First-principles data

Compound; Space group; Theory; Result
Hg2SeTe; Pmn21; PET-OMAD-S (machine-learned potential); "cell volume V 252.9 Å³; number of atoms in the cell 8; volume per atom 31.61 Å³"
MgPb4S2Se3; R3m; DFT (r2SCAN); unit cell volume (hexagonal axes, Z = 3) 795.1 Å³
LaYMo2N6; P1; DFT (r2SCAN); "unit-cell volume 494.4 Å³; number of atoms in the cell 30"
ZnSe; C2; r2SCAN+D3(BJ); "unit cell volume 242.9 Å³; number of formula units Z 6"
CoFe; P21/m; DFT-PBEsol; unit cell volume (4 atoms) 43.69 Å³
K2NiF4; I4/mmm; DFT (r2SCAN); "unit cell volume (Z = 2) 208.7 Å³; volume per atom 14.91 Å³"
Mg2TeO5; C2/c; r2SCAN+rVV10; "unit cell volume (32 atoms) 351.7 Å³; volume per atom 10.99 Å³"
As4Se6; Fd-3m; r2SCAN+rVV10; "volume of the conventional unit cell 2954 Å³; number of atoms in the cell 80; volume per atom 36.93 Å³"
Sr2AuSb; Fm-3m; DFT-PBEsol; "conventional cell volume (16 atoms) 469.2 Å³; volume per atom 29.32 Å³"
CuAlAsBr; R3m; PBE+D3; "unit-cell volume (hexagonal axes) 259.3 Å³; number of atoms in the cell 12"
Rb2LiCuI4; I-42m; DFT (r2SCAN); "unit cell volume 569.1 Å³; number of atoms in the cell 16; volume per atom 35.57 Å³"
KPS3; Immm; DFT (r2SCAN); "unit cell volume (Z = 4) 530.4 Å³; volume per atom 26.52 Å³"
Ru2Ir; P-3m1; DFT-PBEsol; "volume of the conventional unit cell 40.73 Å³; number of atoms in the cell 3; volume per atom 13.58 Å³"
Pt2Al3; P-3m1; DFT-PBE; "unit-cell volume 81.52 Å³; number of formula units Z 1"
klockmannite CuSe; P63/mmc; DFT (r2SCAN); "conventional cell volume (Z = 6) 238.7 Å³; volume per atom 19.89 Å³"
NiNb2O6; C2/m; PET-OMat-S (machine-learned potential); conventional cell volume (Z = 2) 229.1 Å³
Hf4TaSe8Te2; P3m1; rev-vdW-DF2; "volume of the conventional unit cell (Z = 1) 377.4 Å³; volume per atom 25.16 Å³"
K2Ti2O5; C2/m; r2SCAN+rVV10; unit cell volume (18 atoms) 276.1 Å³
Cd5SeTe4; I-4m2; hybrid DFT (HSE06); unit cell volume (20 atoms) 679.9 Å³
HfMn6Al6; Imm2; DFT (r2SCAN); "cell volume 384.3 Å³; number of atoms in the cell 26"
Sr2Lu2O5; Pnma; DFT (r2SCAN); "cell volume V 585.7 Å³; number of atoms in the cell 36"
Y3Lu3Zn2N2; R-3m; DFT (r2SCAN); "unit-cell volume (hexagonal axes) 1236 Å³; number of atoms in the cell 60"
CsBeF3; Pnma; DFT-PBE; "unit cell volume (20 atoms) 393.4 Å³; volume per atom 19.67 Å³"
Cs2LiFeF6; P-3m1; PBE+U; "volume of the unit cell 180.2 Å³; number of formula units Z 1; volume per atom 18.02 Å³"
Ag2Ga2GeO6; C2/m; hybrid DFT (HSE06); cell volume V (22 atoms) 279.6 Å³
Na4O(OH)2; C2/m; r2SCAN+rVV10; "unit cell volume 232.7 Å³; number of atoms in the cell 18; volume per atom 12.93 Å³"
W2SSe3; Imm2; rev-vdW-DF2; "cell volume V 479.8 Å³; number of formula units Z 4"
WPtCd; P4/nmm; DFT-PBEsol; "volume of the conventional unit cell (6 atoms) 99.39 Å³; volume per atom 16.56 Å³"
Cu2STe; P4mm; PBE+D3(BJ); "conventional cell volume 73.28 Å³; number of formula units Z 1"
BaSr3O4; Pm-3m; hybrid DFT (HSE06); "volume of the conventional unit cell 145.8 Å³; number of formula units Z 1"
Cs7Au3Sn4; P-43m; DFT-PBE; "unit cell volume 775.9 Å³; number of formula units Z 1; volume per atom 55.42 Å³"
CdZn3Se4; I-42m; optB88-vdW; "cell volume V 404.9 Å³; number of formula units Z 2"